DFT results

1. FeKMn2S4 (space group P2/c, No. 13): r2SCAN meta-GGA volume of the conventional unit cell (Z = 2) 414.1 Å³
2. AsKNa2 (space group Immm, No. 71): PET-OMat-S (machine-learned potential) unit cell volume (8 atoms) 206.5 Å³, volume per atom 25.82 Å³